{"formula": "ZnCuLuSe3", "sg": "No. 36", "xc": "r²SCAN", "density [g/cm³]": 6.60, "energy above competing phases [meV/atom]": 92, "cohesive energy [eV/atom]": 3.98}
{"formula": "CsBa3N3Te3", "sg": "No. 10", "xc": "r²SCAN", "density [g/cm³]": 4.40, "energy above competing phases [meV/atom]": 20, "cohesive energy [eV/atom]": 4.13}
{"formula": "In4ScY3", "sg": "No. 229", "xc": "GGA-PBE", "density [g/cm³]": 6.21, "energy above competing phases [meV/atom]": 23, "cohesive energy [eV/atom]": 3.71, "states at Fermi level [per eV per atom]": 0.54}
{"formula": "BaCuSi", "sg": "P213", "xc": "r²SCAN", "density [g/cm³]": 5.25, "energy above competing phases [meV/atom]": 21, "cohesive energy [eV/atom]": 3.89, "states at Fermi level [per eV per atom]": 0.45}
{"formula": "CaTe2O5", "sg": "P21/c", "xc": "r²SCAN", "density [g/cm³]": 4.56, "energy above competing phases [meV/atom]": -15, "cohesive energy [eV/atom]": 4.36}
{"formula": "YCuPb", "sg": "F-43m", "xc": "r²SCAN", "density [g/cm³]": 8.57, "energy above competing phases [meV/atom]": -67, "cohesive energy [eV/atom]": 4.14, "states at Fermi level [per eV per atom]": 0.13}
{"formula": "PaCl4F", "sg": "No. 87", "xc": "r2SCAN+rVV10", "density [g/cm³]": 3.91, "energy above competing phases [meV/atom]": 17, "cohesive energy [eV/atom]": 4.68}
{"formula": "SnCuSc", "sg": "No. 216", "xc": "r²SCAN", "density [g/cm³]": 6.34, "energy above competing phases [meV/atom]": -134, "cohesive energy [eV/atom]": 4.32, "states at Fermi level [per eV per atom]": 0.15}
{"formula": "antimony trichloride difluoride", "sg": "No. 79", "xc": "r2SCAN+D4", "density [g/cm³]": 2.98, "energy above competing phases [meV/atom]": 5}
{"formula": "Ru3Hf2ScSi3", "sg": "No. 46", "case": "NM calculation", "xc": "r2SCAN+rVV10", "density [g/cm³]": 9.47, "cohesive energy [eV/atom]": 6.79, "states at Fermi level [per eV per atom]": 0.308}
{"formula": "AuCaSi", "sg": "No. 44", "xc": "r²SCAN", "density [g/cm³]": 7.33, "energy above competing phases [meV/atom]": -9, "cohesive energy [eV/atom]": 4.14, "states at Fermi level [per eV per atom]": 0.29}
{"formula": "CoNa2GeO4", "sg": "No. 7", "xc": "r²SCAN", "density [g/cm³]": 3.78, "energy above competing phases [meV/atom]": 20, "cohesive energy [eV/atom]": 4.51}
{"formula": "NiBa2O4", "sg": "No. 31", "xc": "r2SCAN+U", "density [g/cm³]": 5.70, "energy above competing phases [meV/atom]": 109}
{"formula": "Li2CuAl2", "sg": "I41/amd", "xc": "GGA-PBEsol", "density [g/cm³]": 2.78, "states at Fermi level [per eV per atom]": 0.39}
{"formula": "CoKO2", "sg": "No. 92", "xc": "r2SCAN+U", "density [g/cm³]": 3.53, "observed": "CoKO2 (tetragonal, P4/nmm): density 3.65 g/cm³ (powder, directly measured, not X-ray density)"}
{"formula": "BeTiO3", "sg": "R-3c", "xc": "GGA-PBE", "density [g/cm³]": 3.77, "energy above competing phases [meV/atom]": 156, "cohesive energy [eV/atom]": 6.45}
{"formula": "Ga3NiSc2", "sg": "No. 194", "xc": "r²SCAN", "density [g/cm³]": 6.17, "energy above competing phases [meV/atom]": 80, "cohesive energy [eV/atom]": 4.17, "states at Fermi level [per eV per atom]": 0.63}
{"formula": "SrAuSi3", "sg": "P4/nmm", "xc": "r²SCAN", "density [g/cm³]": 6.28, "energy above competing phases [meV/atom]": 114, "cohesive energy [eV/atom]": 4.18, "states at Fermi level [per eV per atom]": 0.20}
{"formula": "ZrSiAs", "sg": "P4/nmm", "xc": "GGA-PBEsol", "density [g/cm³]": 6.09, "states at Fermi level [per eV per atom]": 0.32}
{"formula": "SnSc3B", "sg": "No. 221", "xc": "r²SCAN", "density [g/cm³]": 4.37, "energy above competing phases [meV/atom]": -11, "cohesive energy [eV/atom]": 4.99, "states at Fermi level [per eV per atom]": 0.24}
{"formula": "IrScFeO6", "sg": "No. 149", "xc": "r2SCAN+U", "density [g/cm³]": 6.43, "energy above competing phases [meV/atom]": 51}
{"formula": "Cr3Rb4Cl10", "sg": "No. 5", "xc": "r2SCAN+U+rVV10", "density [g/cm³]": 3.10, "energy above competing phases [meV/atom]": 6}
{"formula": "Pt2Pb", "sg": "I-42d", "xc": "r2SCAN+rVV10", "density [g/cm³]": 17.75, "energy above competing phases [meV/atom]": 2, "cohesive energy [eV/atom]": 5.30, "states at Fermi level [per eV per atom]": 0.26}
{"formula": "PdBe5", "sg": "F-43m", "xc": "r2SCAN+rVV10", "density [g/cm³]": 4.73, "cohesive energy [eV/atom]": 4.29, "states at Fermi level [per eV per atom]": 0.153, "observed": "PdBe5 (phase not stated): density 4.67 g/cm³ (X-ray density)"}